LiMgRhZn (space group F-43m) was studied in r²SCAN, where its room-temperature resistivity equals 7 uOhm cm.
body-centered cubic V (+0.5% [001] uniaxial strain) was studied in r²SCAN (remark: doubtful), where its room-temperature resistivity equals 30 uOhm cm. In the lab, unstrained V (Im-3m) shows a resistivity of 20 μΩ cm (293 K).
Sr2N (space group P-3m1) was studied in GGA-PBEsol, where its room-temperature resistivity equals 8 uOhm cm.
Sr2Pd4P3 (space group I-4m2) was studied in r²SCAN, where its room-temperature resistivity equals 41 uOhm cm.